WC predicts that KRb3Pt2H4 in P-4m2 has a unit cell volume (10 atoms) of 250.1 Å³. r2SCAN meta-GGA predicts that Al6Si5 in R-3c has a conventional cell volume (hexagonal axes, 66 atoms) of 1268 Å³. r2SCAN meta-GGA predicts that Sc2CoRu2Ir in No. 12 has a cell volume V (12 atoms) of 187.9 Å³. PET-OMat-S+D3(BJ) (machine-learned potential) predicts that beta-trigermanium tetranitride has a unit cell volume of 174.9 Å³ and a number of formula units Z of 2.